Calculated properties

Calculations on SrCaSn [Pnma] with r²SCAN+rVV10 yield a r2SCAN-BTE κl ∥ a at 300 K of 1.98 W/m·K, a lattice thermal cond. κ_latt ∥ b (T = 300 K, r2SCAN, Boltzmann eq.) of 2.44 W/m·K, a r2SCAN BTE lattice thermal conductivity along c at 300 K of 2.11 W/m·K, a cutoff MFP giving half of the total lattice thermal conductivity at 300 K by the BTE with the r2SCAN meta-GGA of 26.0 nm, a directionally averaged lattice thermal conductivity κl at 300 K for a monoisotopic composition (Peierls–Boltzmann equation, r2SCAN) of 2.21 W/m·K and a 4-phonon to total scattering rate ratio τ_4ph⁻¹/τ_tot⁻¹ for heat-carrying modes at 300 K (r2SCAN with dispersion correction) of 11 %. Calculations on ScSnSe3 [R-3] with r²SCAN+rVV10 yield a calculated density of 5.05 g cm⁻³ and a cohesive energy of 4.25 eV atom⁻¹.